Calculated properties

| Formula | Space group | System | Theory | (2+/1+) charge transition level above the VBM [eV] | (2+/1+) charge transition level below the CBM [eV] | (1+/0) charge transition level above the VBM [eV] | (1+/0) charge transition level below the CBM [eV] |
|---|---|---|---|---|---|---|---|
| orthorhombic PtSeSn | Pca21 | V_Sn defect | r2SCAN with HSE06 band edges | 0.49 | 0.15 | 0.64 | 0.00 |